Simulation summary

formula  space group  method  ΔEf [eV/atom]
La2YSb3  Immm, No. 71  r²SCAN+rVV10  -1.47